Sc3Au5 (P-62m) by r2SCAN => ρλ product along the least favorable axis 19.8 ×10⁻¹⁶ Ω m²
Sc$_{5}$Zr$_{4}$N$_{10}$ (C2/m) by r2SCAN => ρλ product along the least favorable axis 50.0 ×10⁻¹⁶ Ω m²
Y$_{6}$PdSe$_{5}$ (C2/m) by r2SCAN => ρλ product along the least favorable axis 60.5 ×10⁻¹⁶ Ω m²
ScTiP (P4/nmm) by r2SCAN => ρλ product along the least favorable axis 29.1 ×10⁻¹⁶ Ω m², current spin polarisation P 22 %
Ag5TeO4 (C2/m) by r2SCAN => ρλ product along the least favorable axis 131 ×10⁻¹⁶ Ω m²
Pt2Ag5 (C2/m) by r2SCAN => ρλ product along the least favorable axis 16.8 ×10⁻¹⁶ Ω m²
Y2Co2In2C (C2/m) by r2SCAN => ρλ product along the least favorable axis 62.9 ×10⁻¹⁶ Ω m²
HfTi$_{2}$Ga (P4/mmm) by r2SCAN => ρλ product along the least favorable axis 20.5 ×10⁻¹⁶ Ω m²
ScZrSb$_{2}$ (R$\bar{3}$m) by r2SCAN+rVV10 => ρλ product along the least favorable axis 19.5 ×10⁻¹⁶ Ω m²
Mn$_{3}$Ni$_{12}$Sn (P4/mmm) by r2SCAN => ρλ product along the least favorable axis 16.3 ×10⁻¹⁶ Ω m², current spin polarisation P 62 %
HfVMn$_{4}$ (R3m) by r2SCAN => ρλ product along the least favorable axis 15.1 ×10⁻¹⁶ Ω m², current spin polarisation P 31 %
Y2NiZn7 (P-4m2) by r2SCAN => ρλ product along the least favorable axis 16.6 ×10⁻¹⁶ Ω m²
Au$_{2}$Zn$_{4}$Sn (P4$_{2}$/mnm) by r2SCAN => ρλ product along the least favorable axis 14.4 ×10⁻¹⁶ Ω m²
La8As3NSe4 (R-3m) by r2SCAN+rVV10 => ρλ product along the least favorable axis 32.7 ×10⁻¹⁶ Ω m²
Pd$_{3}$Sn$_{2}$As (Cmc2$_{1}$) by r2SCAN => ρλ product along the least favorable axis 23.5 ×10⁻¹⁶ Ω m²
Pu$_{2}$Ir$_{3}$Zn (R$\bar{3}$m) by r2SCAN => ρλ product along the least favorable axis 18.1 ×10⁻¹⁶ Ω m²
La$_{2}$MnRu$_{2}$ (Immm) by r2SCAN => ρλ product along the least favorable axis 22.8 ×10⁻¹⁶ Ω m²
EuCdP$_{2}$O$_{7}$ (P$\bar{1}$) by r2SCAN => ρλ product along the least favorable axis 322 ×10⁻¹⁶ Ω m², current spin polarisation P -39 %
Sc$_{3}$FeC$_{3}$ (Cmcm) by r2SCAN => ρλ product along the least favorable axis 51.9 ×10⁻¹⁶ Ω m²
Nb$_{3}$AlC$_{2}$ (P6$_{3}$/mmc) by r2SCAN => ρλ product along the least favorable axis 54.7 ×10⁻¹⁶ Ω m²
CaIrZnGe$_{2}$ (I$\bar{4}$m2) by r2SCAN => ρλ product along the least favorable axis 19.7 ×10⁻¹⁶ Ω m²
Sc$_{3}$RhPt$_{2}$Ga$_{3}$ (P$\bar{6}$2m) by r2SCAN => ρλ product along the least favorable axis 18.8 ×10⁻¹⁶ Ω m²
Hf$_{3}$Ni$_{2}$CuAl$_{3}$ (P$\bar{6}$2m) by r2SCAN => ρλ product along the least favorable axis 72.1 ×10⁻¹⁶ Ω m²
Ba$_{2}$Al$_{3}$Ge (Pmm2) by r2SCAN => ρλ product along the least favorable axis 38.6 ×10⁻¹⁶ Ω m²